Simulation summary

At the LDA level, orthorhombic CoPd2Si6 in #71 shows a volume of the unit cell (18 atoms) of 258.3 Å³. At the rVV10 level, trigonal ditin trisulfide in #164 shows a volume of the unit cell of 121.0 Å³ and a number of atoms in the cell of 5. According to CAM-B3LYP, tetragonal In2PSb in #122 has a volume of the unit cell of 476.4 Å³ and a number of formula units Z of 4. At the GGA-PBEsol level, cubic NaSrTl2 in #225 shows a volume of the unit cell (16 atoms) of 469.0 Å³ and a volume per atom of 29.31 Å³. At the r2SCAN+rVV10 level, trigonal Cl6MgNiTl2 in #164 shows a volume of the unit cell (Z = 1) of 239.4 Å³. At the PBE+D3 level, tetragonal Br2Cl2CsRb3 in #139 shows a volume of the unit cell of 690.5 Å³ and a number of formula units Z of 2. According to SevenNet-l3i5 (machine-learned potential), K3Br2Cl in Cmcm has a volume of the unit cell of 878.8 Å³, a number of atoms in the cell of 24 and a volume per atom of 36.62 Å³. According to PET-MAD-S 1.6 (machine-learned potential), monoclinic Au8Bi2Sb in #12 has a volume of the unit cell of 469.2 Å³ and a number of atoms in the cell of 22. At the revTPSS level, hexagonal AsBHfTi in #186 shows a volume of the unit cell of 121.6 Å³ and a number of formula units Z of 2. According to GGA-PBEsol, orthorhombic titanium disilicide in #71 has a volume of the unit cell (6 atoms) of 82.85 Å³. According to LDA, NbSbI in P3m1 has a volume of the unit cell (3 atoms) of 76.40 Å³ and a volume per atom of 25.47 Å³. According to r²SCAN, μ-Co6Nb7 has a volume of the unit cell (hexagonal axes) of 549.0 Å³ and a number of atoms in the cell of 39. According to r²SCAN, Co2Si3 in P-3m1 has a volume of the unit cell of 57.80 Å³ and a number of formula units Z of 1. At the LDA level, rhombohedral ordered Mg0.5Zn0.5S0.75Se0.25 in #160 shows a volume of the unit cell (hexagonal axes, 24 atoms) of 500.5 Å³. According to PBE+U, tetragonal Al23BGd6 in #139 has a volume of the unit cell of 1138 Å³, a number of formula units Z of 2 and a volume per atom of 18.97 Å³. According to r²SCAN, rhombohedral As3Hf3Ni3Sb in #161 has a volume of the unit cell (hexagonal axes, 60 atoms) of 991.2 Å³. According to r2SCAN+D3(BJ), tetragonal O4SnTi in #141 has a volume of the unit cell (Z = 4) of 287.6 Å³. According to r²SCAN, trigonal Co3Fe9Hf2Zr4 in #164 has a volume of the unit cell (18 atoms) of 263.5 Å³ and a volume per atom of 14.64 Å³. At the MS0 level, monoclinic H2KO3PS in #8 shows a volume of the unit cell (16 atoms) of 234.0 Å³. According to r²SCAN, cubic AuNi4Pd in #216 has a volume of the unit cell (24 atoms) of 297.4 Å³. According to optPBE-vdW, tetragonal Al3Co4Si in #123 has a volume of the unit cell (Z = 1) of 91.67 Å³. At the GGA-PBEsol level, rhombohedral FeRh4Si2 in #166 shows a volume of the unit cell (hexagonal axes) of 282.6 Å³ and a number of formula units Z of 3. At the LDA level, monoclinic Al3GaHg2Se4 in #8 shows a volume of the unit cell of 507.2 Å³ and a number of formula units Z of 2. At the r2SCAN+U level, triclinic FeLi2O14P4V in #1 shows a volume of the unit cell (Z = 1) of 258.9 Å³. At the r²SCAN level, hexagonal Ga2RuSc6 in #189 shows a volume of the unit cell (9 atoms) of 186.7 Å³ and a volume per atom of 20.74 Å³. According to LDA, orthorhombic As2Bi2Cs3Pd2Rb in #38 has a volume of the unit cell of 676.4 Å³, a number of formula units Z of 2 and a volume per atom of 33.82 Å³. At the HSE level, orthorhombic Ni4Si3V in #35 shows a volume of the unit cell of 180.1 Å³ and a number of atoms in the cell of 16. At the r²SCAN level, rhombohedral As3Na in #166 shows a volume of the unit cell (hexagonal axes) of 422.2 Å³, a number of formula units Z of 3 and a volume per atom of 35.19 Å³. According to GGA-PBE, tetragonal Cs2NbO6Sb in #123 has a volume of the unit cell (10 atoms) of 144.1 Å³. At the r2SCAN+rVV10 level, orthorhombic Mo7ReS16 in #38 shows a volume of the unit cell of 866.4 Å³, a number of atoms in the cell of 48 and a volume per atom of 18.05 Å³. At the r2SCANh level, orthorhombic lithium metagermanate in #36 shows a volume of the unit cell of 251.3 Å³ and a number of atoms in the cell of 24. At the r²SCAN level, orthorhombic AsOY in #44 shows a volume of the unit cell (Z = 4) of 221.0 Å³ and a volume per atom of 18.42 Å³.